{"compound": "RuCoNiAl3", "space_group": "P4mm", "method": "r2SCAN", "resistivity times mean free path, ρλ (in the basal plane) [10⁻¹⁶ Ω m²]": 13.36, "resistivity times mean free path, ρλ (along c) [10⁻¹⁶ Ω m²]": 27.82, "Poisson's ratio (Hill average)": 0.241, "longitudinal speed of sound in a polycrystal [km/s]": 7.225, "transverse speed of sound in a polycrystal [km/s]": 4.220, "elastic Debye temperature [K]": 605.9}